DFT results

r²SCAN+rVV10 predicts that Ta(111) [Im-3m] with a CuAl(10-1) [C2/m] overlayer has a work of separation of 4.49 J/m², a shortest distance across of 2.56 Å and a contact potential of 0.39 eV.
r²SCAN+rVV10 predicts that BaZrO3(110) [Pm-3m] with a TiO2(101) [I41/amd] overlayer has a work of separation of 1.47 J/m², a shortest distance across of 1.84 Å and an interface dipole of 1.39 eV.
r²SCAN+rVV10 gives PbZrO3(100) [Pbam] with a BAs(110) [F-43m] overlayer a work of separation of 0.645 J/m², a shortest distance across of 1.41 Å and an interface dipole of 0.434 eV.
r²SCAN+rVV10 predicts that PdF4(010) [Fdd2] with a K2HgO2(001) [I4/mmm] overlayer has a work of separation of 1.46 J/m², a shortest distance across of 2.53 Å and an interface dipole of -7.10 eV.
r²SCAN+rVV10 predicts that SiB3(110) [Imma] with a KZnF3(110) [Pm-3m] overlayer has a work of separation of 1.90 J/m², a shortest distance across of 1.40 Å and an interface dipole of -0.645 eV.
r²SCAN+rVV10 gives AlSb(110) [F-43m] with a W5Si3(110) [I4/mcm] overlayer (remark: this method failed a lab check: work of separation) a work of separation of 2.39 J/m².
r²SCAN+rVV10 predicts that MoSe2(0001) [P63/mmc] with a LiF(100) [Fm-3m] overlayer has a work of separation of 0.297 J/m², a shortest distance across of 3.07 Å and an interface dipole of -0.379 eV.
r²SCAN+rVV10 gives Ag2BaSnS4(001) [I222] with a Ba2OTe(001) [P4/nmm] overlayer a work of separation of 0.42 J/m², a shortest distance across of 2.86 Å and an interface dipole of -1.07 eV.